{"formula": "cubic ScN(100)/tetragonal ZrGeO4(001)", "xc": "r2SCAN+rVV10", "separation work [J m⁻²]": 1.07, "minimum interfacial distance [Å]": 1.97, "interfacial dipole shift [eV]": -1.16}
{"formula": "monoclinic CuNi2Zn8", "sg": "No. 12", "xc": "DFT (r2SCAN)", "450 nm reflectance [%]": 63, "550 nm reflectance [%]": 61, "633 nm reflectance [%]": 62, "650 nm reflectance [%]": 62}
{"formula": "Ca2Ru2Si2C", "sg": "C2/m", "xc": "DFT (r2SCAN)", "stiffness coefficient c44 [GPa]": 59.8, "stiffness coefficient c55 [GPa]": 64.5, "stiffness coefficient c66 [GPa]": 73.5, "stiffness coefficient c15 [GPa]": -18.4, "stiffness coefficient c25 [GPa]": 7.4, "stiffness coefficient c35 [GPa]": 20.6}
{"formula": "AcAg2BS4", "sg": "I222", "xc": "DFT (r2SCAN)", "average volume per atom [A^3/atom]": 20}
{"formula": "orthorhombic PSr4", "sg": "No. 43", "xc": "r2SCAN+rVV10", "ΔEf [eV/atom]": -0.6}
{"formula": "orthorhombic HfNb6Ta", "sg": "No. 38", "case": "Mn atom occupying a Ta lattice site, dopant: Mn, 25%", "xc": "DFT (r2SCAN)", "unit-cell parameter a [Å]": 4.639, "unit cell dimension b [Å]": 6.685, "unit-cell edge length c [Å]": 9.411, "average of the 14 shortest interatomic distances from the doping site [Å]": 3.009, "ΔV/V (per-atom volumes) [%]": -1.449}
{"formula": "tetragonal CoRhV2", "sg": "No. 123", "xc": "DFT (r2SCAN)", "Re(ε) at 633 nm": 0.88, "optical dielectric constant (imaginary part, 633 nm)": 34}
{"formula": "BeTl2SiTe4", "case": "(100) film, about 8 Å thick (on the ordered crystal's own axes)", "xc": "DFT (r2SCAN)", "ionization potential (IP) [eV]": 5.5}